Calculated properties

compound  symmetry  method  result
RuFeHfGe  F-43m  r2SCAN  one-dimensional r.m.s. amplitude of vibration of hafnium atoms at 298 K 0.053 Å; one-dimensional r.m.s. amplitude of vibration of iron atoms at 298 K 0.061 Å; one-dimensional r.m.s. amplitude of vibration of ruthenium atoms at 298 K 0.054 Å; one-dimensional r.m.s. amplitude of vibration of germanium atoms at 298 K 0.064 Å
Ga6La4O15  Ima2  r2SCAN  one-dimensional r.m.s. amplitude of vibration of lanthanum atoms at 298 K 0.079 Å; one-dimensional r.m.s. amplitude of vibration of gallium atoms at 298 K 0.080 Å; one-dimensional r.m.s. amplitude of vibration of oxygen atoms at 298 K 0.098 Å
cesium hexachlorocerate(IV)  P-3m1  r²SCAN+rVV10  one-dimensional r.m.s. amplitude of vibration of cesium atoms at 298 K 0.164 Å; one-dimensional r.m.s. amplitude of vibration of cerium atoms at 298 K 0.126 Å; one-dimensional r.m.s. amplitude of vibration of chlorine atoms at 298 K 0.173 Å
Ca3Sc2Si3O12  Ia-3d  r2SCAN  one-dimensional r.m.s. amplitude of vibration of calcium atoms at 298 K 0.076 Å; one-dimensional r.m.s. amplitude of vibration of scandium atoms at 298 K 0.062 Å; one-dimensional r.m.s. amplitude of vibration of silicon atoms at 298 K 0.058 Å; one-dimensional r.m.s. amplitude of vibration of oxygen atoms at 298 K 0.072 Å
TaTiC2  P4/mmm  r2SCAN  one-dimensional r.m.s. amplitude of vibration of titanium atoms at 298 K 0.055 Å; one-dimensional r.m.s. amplitude of vibration of tantalum atoms at 298 K 0.050 Å; one-dimensional r.m.s. amplitude of vibration of carbon atoms at 298 K 0.058 Å
elpasolite Cs2NaScF6  Fm-3m  r2SCAN  one-dimensional r.m.s. amplitude of vibration of cesium atoms at 298 K 0.116 Å; one-dimensional r.m.s. amplitude of vibration of sodium atoms at 298 K 0.124 Å; one-dimensional r.m.s. amplitude of vibration of scandium atoms at 298 K 0.093 Å; one-dimensional r.m.s. amplitude of vibration of fluorine atoms at 298 K 0.126 Å
La2SF4  R-3m  r2SCAN  one-dimensional r.m.s. amplitude of vibration of lanthanum atoms at 298 K 0.076 Å; one-dimensional r.m.s. amplitude of vibration of sulfur atoms at 298 K 0.095 Å; one-dimensional r.m.s. amplitude of vibration of fluorine atoms at 298 K 0.108 Å
CaAs2O6  P-31m  r2SCAN  one-dimensional r.m.s. amplitude of vibration of calcium atoms at 298 K 0.079 Å; one-dimensional r.m.s. amplitude of vibration of arsenic atoms at 298 K 0.058 Å; one-dimensional r.m.s. amplitude of vibration of oxygen atoms at 298 K 0.074 Å
Be2CaN2  I4/mcm  r2SCAN  one-dimensional r.m.s. amplitude of vibration of calcium atoms at 298 K 0.082 Å; one-dimensional r.m.s. amplitude of vibration of beryllium atoms at 298 K 0.076 Å; one-dimensional r.m.s. amplitude of vibration of nitrogen atoms at 298 K 0.082 Å
IrLa3  Pnma  r2SCAN  one-dimensional r.m.s. amplitude of vibration of lanthanum atoms at 298 K 0.127 Å; one-dimensional r.m.s. amplitude of vibration of iridium atoms at 298 K 0.145 Å
BiCo2BP2O10  P21/m  r²SCAN+U  one-dimensional r.m.s. amplitude of vibration of bismuth atoms at 298 K 0.075 Å; one-dimensional r.m.s. amplitude of vibration of cobalt atoms at 298 K 0.075 Å; one-dimensional r.m.s. amplitude of vibration of boron atoms at 298 K 0.070 Å; one-dimensional r.m.s. amplitude of vibration of phosphorus atoms at 298 K 0.063 Å; one-dimensional r.m.s. amplitude of vibration of oxygen atoms at 298 K 0.084 Å
AlGaAg2O4  P-3m1  r2SCAN  one-dimensional r.m.s. amplitude of vibration of silver atoms at 298 K 0.082 Å; one-dimensional r.m.s. amplitude of vibration of gallium atoms at 298 K 0.064 Å; one-dimensional r.m.s. amplitude of vibration of aluminum atoms at 298 K 0.064 Å; one-dimensional r.m.s. amplitude of vibration of oxygen atoms at 298 K 0.070 Å
orthorhombic Nb2Ni4O9  Pbcn  r²SCAN+U  one-dimensional r.m.s. amplitude of vibration of nickel atoms at 298 K 0.067 Å; one-dimensional r.m.s. amplitude of vibration of niobium atoms at 298 K 0.058 Å; one-dimensional r.m.s. amplitude of vibration of oxygen atoms at 298 K 0.074 Å
AlGaAg2Se4  I-4  r²SCAN+rVV10  one-dimensional r.m.s. amplitude of vibration of silver atoms at 298 K 0.188 Å; one-dimensional r.m.s. amplitude of vibration of gallium atoms at 298 K 0.117 Å; one-dimensional r.m.s. amplitude of vibration of aluminum atoms at 298 K 0.115 Å; one-dimensional r.m.s. amplitude of vibration of selenium atoms at 298 K 0.129 Å
KNOF2  Pnma  r2SCAN  one-dimensional r.m.s. amplitude of vibration of potassium atoms at 298 K 0.159 Å; one-dimensional r.m.s. amplitude of vibration of nitrogen atoms at 298 K 0.173 Å; one-dimensional r.m.s. amplitude of vibration of oxygen atoms at 298 K 0.203 Å; one-dimensional r.m.s. amplitude of vibration of fluorine atoms at 298 K 0.178 Å
FeCa5O6  C2/m  r²SCAN+U  one-dimensional r.m.s. amplitude of vibration of calcium atoms at 298 K 0.070 Å; one-dimensional r.m.s. amplitude of vibration of iron atoms at 298 K 0.087 Å; one-dimensional r.m.s. amplitude of vibration of oxygen atoms at 298 K 0.079 Å